Compound; Symmetry; System; Theory; Remark; Result
FeNbO4; P21/c, #14; -; r2SCAN+U; -; bulk modulus B 210 GPa
SnV2O6(10-11); P-31m, #162; outermost layer O, subsurface O and V; DFT (r2SCAN); -; surface energy γ 0.92 J/m^2
Sr2ScTaO6; R-3, #148; -; r2SCAN+D3(BJ)-ATM; -; m_e* 0.76 mₑ
Li4CrPu3S8; R-3m; -; DFT (r2SCAN); -; "distance between the nearest chromium and sulfur atoms 2.55 Å; distance between the nearest lithium and sulfur atoms 2.68 Å; distance between the nearest plutonium and sulfur atoms 2.75 Å"
TiCo2Pt; P4/mmm, #123; -1.5% biaxial strain in the (001) plane; LDA (VWN); -; magnetization M 0.43 μ_B/atom
Ba(PF6)2; P1, #1; -; r2SCAN+rVV10; -; "energy above hull (E_hull) 0.0 meV/atom; crystal binding energy relative to isolated atoms 4.51 eV per atom; density 3.58 g cm⁻³"
CsPS3; Immm, #71; -; DFT-PBEsol; -; volume 29.9 Å³/atom
orthorhombic GeTe; -; +3% biaxial strain in the (001) plane, other dimensions held; rVV10; -; wavenumber of the lowest-lying optical phonon at the Brillouin zone centre (negative if imaginary) 18.79 1/cm
MnAlSi; I4mm, #107; at 300 K; DFT (r2SCAN); -; "median mean free path of heat-carrying phonons 29 nm; median speed of heat-carrying phonons 4.5 km s⁻¹; median lifetime of the phonons responsible for heat conduction 6.9 ps"
CaCd2As2; P-3m1, #164; electron carriers; r2SCAN + spin-orbit coupling; The undoped crystal's own electrons and holes change the coefficient by 10 μV/K or more up to 10¹⁸ per cm³ at 900 K, and the second set's often at heavier doping and lower temperature too. Those values hang on the gap, and on giving electrons and holes the same relaxation time. r2SCAN usually makes a gap too narrow. HSE06 gives these bands a gap of 0.87 eV; "maximum power factor per unit relaxation time (PF/τ) for Seebeck magnitudes ≥ 100 μV/K at 300 K 1.5 ×10¹⁰ W/(m K² s); maximum power factor per unit relaxation time (PF/τ) for Seebeck magnitudes ≥ 100 μV/K at 600 K 10 ×10¹⁰ W/(m K² s); maximum power factor per unit relaxation time (PF/τ) for Seebeck magnitudes ≥ 100 μV/K at 900 K 28 ×10¹⁰ W/(m K² s)"
K2NiVSe4; Fddd, #70; -; r2SCAN+rVV10; -; "energy above hull (E_hull) 5 meV/atom; crystal binding energy relative to isolated atoms 3.83 eV per atom; density 3.95 g cm⁻³"
CsSrCO3F; P-6m2, #187; -; PBEsol+D3(BJ); doubtful; harmonic average of the effective mass of holes over crystal directions 1.949 mₑ
Hf2Zr2VSe10; C2/m, #12; two-dimensional (2D) nanosheet, 1 layer; DFT (r2SCAN); -; magnetization M 0.08 μ_B/atom
ZnMnAl4Se8; C2; -; DFT (r2SCAN); -; m_e* 0.33 mₑ
SrCd2Sn2; P21/m, #11; -; r2SCAN+SOC; -; near-Fermi-level density of states (DOS, window half-width ≈ 0.2 eV) 0.181 states/eV per atom
NaCuMgF6; P312, #149; -; DFT (r2SCAN); -; "energy above hull (E_hull) 0.0 meV/atom; crystal binding energy relative to isolated atoms 4.04 eV per atom; density 3.40 g cm⁻³"
MnGeP2; I-42d; -; rVV10; -; spin moment at the Mn site 3.33 Bohr magnetons
AlB2N2Sb; P3m1; -; rSCAN; -; "reflectivity R(λ = 589 nm) 14.14 %; RI at 589 nm 1.695; extinction coefficient k at 589 nm 0.796; RI at 193 nm 2.881; extinction coefficient k at 193 nm 1.394"
K2PtSb2; Cmmm, #65; -; r2SCAN+rVV10; -; heat of formation -0.45 eV per atom
ZrFeB4; Pbam, #55; -; DFT (r2SCAN); -; "mean Bader charge on zirconium atoms 1.87 e; mean Bader charge on iron atoms 0.44 e; mean Bader charge on boron atoms -0.58 e"
MgNi2TeO6; P21/c, #14; at 300 K; r2SCAN+U; -; "phonon thermal conductivity (κ_ph) 2.3 W/(m K); monoisotopic lattice thermal conductivity 2.3 W/(m K); lattice thermal conductivity at a grain size of 100 nm 1.9 W/(m K); lattice thermal diffusivity α_L 0.78 mm²/s; isochoric volumetric heat capacity 2.97 MJ/(m³ K); anharmonic phonon linewidth as a percentage of phonon frequency (weighted by heat capacity) 6.3"
Na2GaH5; P4/mmm, #123; -; DFT (r2SCAN); -; m_e* 0.38 mₑ
Sr4RhTaO8; Cmmm, #65; La on the Sr site (La_Sr), site 4i at 0 0.35 0; r2SCAN with HSE06 band edges; -; "(1+/0) defect level above the top of the valence band 2.97 eV; (1+/0) defect level below the bottom of the conduction band 0.53 eV; (0/1-) defect level above the top of the valence band 3.02 eV; (0/1-) defect level below the bottom of the conduction band 0.48 eV"
Y3IrZn3; C2/m; -; DFT (r2SCAN); -; "Re(ε) at 633 nm -4.4; Im(ε) at 633 nm 15"
LaYO3; Imma, #74; -; hybrid DFT (HSE06); -; "calculated largest E_g near the Fermi energy 5.245 eV; calculated E_LUMO − E_HOMO 5.245 eV"
LaCu2Ga; P63/mmc, #194; -; DFT (r2SCAN); -; "L* value 81; a* coordinate in CIELAB color space -3; CIE b* 12; CIELAB chroma 12"
CuAlOTe; P4/nmm, #129; -; DFT (r2SCAN); -; "mean Bader atomic volume of copper 12.6 Å3; mean Bader atomic volume of aluminum 8.2 Å3; mean Bader atomic volume of oxygen 13.6 Å3; mean Bader atomic volume of tellurium 29.0 Å3"
Zn4Ga9Al11; Cmmm; -; DFT (r2SCAN); -; "R at λ = 450 nm 90 %; R at λ = 550 nm 89 %; R at λ = 633 nm 85 %; R at λ = 650 nm 85 %"
Ba3LaYS6; R-3c, #167; -; r2SCAN+rVV10; -; energy offset between the first and second valence bands 0.00 eV
SrLa2Sn2; P4/mbm; -; DFT (r2SCAN); -; "bare intraband plasma frequency ħω_p 1.44 eV; lowest bare plasma energy over all polarisations 1.02 eV; energy of the lowest plasmon mode 11.87 eV; solar absorptance of an opaque sample 49 %; visible light transmission (VLT) through a 10 nm film 26 %; width of the photon-energy range with hyperbolic dispersion 0.00 eV"
LuZnSn2; P4/nmm, #129; -; DFT (r2SCAN); -; ħω_ph at 50% of cumulative ρ(77 K) 5.5 meV
Ba3ThTl2Pb6; P-3m1, #164; -; r2SCAN+rVV10; -; heat of formation -0.51 eV per atom